## orthorhombic LaFe2Al8 (space group Pbam)
r2SCAN+DMFT at 600 K with a fixed double counting results
daylight transmittance of a metal's 10 nm film by DMFT: 19 %
paramagnet's gap in DMFT's optics: 0.0 eV
weight of the conductivity under 0.5 eV by DMFT, as a share of the bands': 97 %
absorption coefficient at 5000 nm by DMFT: 20.0 per μm
reflectance at 5000 nm by DMFT: 77 %
solar absorptance of a flat surface by DMFT: 43.8 %